We ran r2SCAN meta-GGA on Si$_{4}$Ti$_{5}$ in Pnma, no. 62 and found that its ρ$_{0λ}$ is 30.3 10⁻¹⁶ Ω m², its product of bulk resistivity and mean free path along the most favourable axis is 23.6 10⁻¹⁶ Ω m², its worst-axis ρλ product is 39.1 10⁻¹⁶ Ω m² and its majority-minus-minority spin polarisation of the current is 0.00 %.